Sr₃UO₆ (P2₁/c, no. 14); r2SCAN; upper limit of the phonon spectrum 712 cm^-1; centroid of the phonon DOS 269 cm^-1; Debye temperature ΘD based on the mean phonon frequency ⟨ω⟩ 517 K; widest gap in the phonon density of states 48 cm^-1; zero-point energy correction 50.1 meV atom⁻¹; constant-volume specific heat capacity at 298 K 0.353 kJ/(kg K)
SrBiSbO₆ (P3̄1c, no. 163); r2SCAN; upper limit of the phonon spectrum 651 cm^-1; highest LO phonon frequency at Γ 649 cm^-1; centroid of the phonon DOS 345 cm^-1; Debye temperature ΘD based on the mean phonon frequency ⟨ω⟩ 662 K; widest gap in the phonon density of states 91 cm^-1; zero-point energy correction 64.2 meV atom⁻¹
BaSn₂Te₃ (P3̄m1, no. 164); r²SCAN+rVV10; upper limit of the phonon spectrum 144 cm^-1; highest LO phonon frequency at Γ 143 cm^-1; centroid of the phonon DOS 77 cm^-1; Debye temperature ΘD based on the mean phonon frequency ⟨ω⟩ 148 K; widest gap in the phonon density of states 0 cm^-1; zero-point energy correction 14.3 meV atom⁻¹